Calculated properties

compound & space group & theory & result \\
\hline
Na$_4$BrCl$_3$ & No. 221 & PET-MAD-S 1.6 (machine-learned potential) & volume of the unit cell (8 atoms) 184.9 Å³ \\
Sc$_2$GeS & No. 122 & PET-MAD-S 1.6 (machine-learned potential) & volume of the unit cell (16 atoms) 429.3 Å³ \\
TlVO$_3$ (thallium(I) metavanadate) & No. 57 & SevenNet-l3i5 (machine-learned potential) & volume of the unit cell (20 atoms) 365.7 Å³ \\
CuHgAlSe$_3$ (copper mercury aluminum selenide) & No. 8 & HSE06 & volume of the unit cell (Z = 2) 290.5 Å³ \\
RbCoF6 & R-3m & HSE06 & volume of the unit cell (hexagonal axes, 24 atoms) 383.3 Å³; volume per atom 15.97 Å³ \\
hcp Ag & P63/mmc & EAM (force field) & volume of the unit cell 34.00 Å³; number of atoms in the cell 2 \\
Cu$_2$ZrAs$_2$ (copper zirconium arsenide) & No. 164 & PBEsol & volume of the unit cell (5 atoms) 83.86 Å³ \\
Ca$_4$GeSeS$_4$ & No. 12 & r²SCAN+rVV10 & volume of the unit cell 1364 Å³; number of formula units Z 6 \\
HfZr$_3$Mo$_2$Si$_4$ (hafnium zirconium molybdenum silicide) & No. 74 & r²SCAN & volume of the unit cell 679.3 Å³; number of atoms in the cell 40 \\
Sr$_4$AgCuO$_8$ (strontium silver copper oxide) & No. 12 & MACE-MPA-0 (machine-learned potential) & volume of the unit cell (Z = 2) 401.2 Å³; volume per atom 14.33 Å³ \\
CoPdGe$_2$Si$_2$ & No. 166 & SevenNet-l3i5 (machine-learned potential) & volume of the unit cell (hexagonal axes) 277.3 Å³; number of formula units Z 3 \\
Rb$_2$AgVS$_4$ (rubidium silver vanadium sulfide) & No. 70 & optB88-vdW & volume of the unit cell (Z = 8) 1779 Å³ \\
Pb$_8$S$_6$SeTe & No. 166 & SCAN & volume of the unit cell (hexagonal axes) 1321 Å³; number of formula units Z 3; volume per atom 27.52 Å³ \\
Ba$_3$P$_2$O$_2$Se$_6$ & No. 164 & vdW-DF-C09 & volume of the unit cell (Z = 1) 350.4 Å³ \\
Ba$_{16}$Ni$_{15}$MnO$_{32}$ (barium nickel manganese oxide) & No. 10 & r²SCAN+U & volume of the unit cell (64 atoms) 1009 Å³ \\
PdAu5 & C2/m & PET-OMat-S (machine-learned potential) & volume of the unit cell 209.5 Å³; number of atoms in the cell 12; volume per atom 17.46 Å³ \\
Y-Ni-Sn compound YNi$_2$Sn & No. 51 & r²SCAN & volume of the unit cell 142.9 Å³; number of formula units Z 2; volume per atom 17.86 Å³ \\
Ta$_3$WMoC$_4$ (tantalum tungsten molybdenum carbide) & No. 160 & PBE & volume of the unit cell (hexagonal axes, 27 atoms) 314.8 Å³ \\
Ta$_5$S$_8$ (tantalum sulfide) & No. 12 & rev-vdW-DF2 & volume of the unit cell (26 atoms) 465.6 Å³ \\
Au$_5$InF$_8$ (gold indium fluoride) & No. 119 & r²SCAN & volume of the unit cell (Z = 2) 409.9 Å³ \\
La2Pd3P4 & P-4m2 & r²SCAN & volume of the unit cell 170.9 Å³; number of atoms in the cell 9 \\
HfZr2TiO8 & I-4 & MACE-MPA-0+D3(BJ) (machine-learned potential) & volume of the unit cell 268.2 Å³; number of atoms in the cell 24 \\
VMn$_6$Ge (vanadium manganese germanide) & No. 123 & r²SCAN & volume of the unit cell 115.4 Å³; number of formula units Z 1; volume per atom 14.42 Å³ \\
Sc-Mg-Zr compound Sc$_2$Mg$_2$Zr & No. 139 & r²SCAN & volume of the unit cell (Z = 2) 234.6 Å³ \\